Calculated properties

Crystal; Symmetry; System; Functional; Remark; Result
LiAgIrF6; C2/c, no. 15; -; r2SCAN meta-GGA; -; "energy above hull 11 meV/atom; cohesive energy 3.80 eV/atom; density 5.73 g/cm³; formation energy with spin-orbit coupling -1.957 eV/atom"
Cs2AuAs; Cmcm, no. 63; -; DFT (PBEsol); without LO-TO splitting; highest zone-center phonon 206 cm⁻¹
Ba2Sr3BiCuTi5O18; P3, no. 143; -; HSE06 hybrid DFT; -; computed band gap 2.04 eV
BaSi on a Si (111) substrate; -; -; r2SCAN meta-GGA; -; interface energy 0.52 J/m²
Au3Ag4; Immm, no. 71; +2.25% axial strain in the [100] direction; SevenNet-l3i5 (machine-learned potential); -; volume 18.2 Å³ per atom
Y10Al3Bi3; P-62m, no. 189; -; r2SCAN meta-GGA; -; magnetic moment 0.04 μB per atom
BaP3; C2/m, no. 12; under biaxial strain of +3% in the (100) plane, other dimensions fixed; PET-OMat-S (machine-learned potential); -; "energy relative to the unstrained cell 12.30 meV/atom; mean in-plane stress, positive in tension 2.369 GPa"
T2-MgAl2C2; P-3m1, no. 164; positive charge carriers (holes); HSE06 + SOC; -; "Seebeck coefficient at 900 K (doping 1e+18 per cm³) 705 μV/K; Seebeck coefficient at 900 K (doping 1e+19 per cm³) 506 μV/K; Seebeck coefficient at 900 K (doping 1e+20 per cm³) 308 μV/K; Seebeck coefficient at 900 K (doping 1e+21 per cm³) 121 μV/K"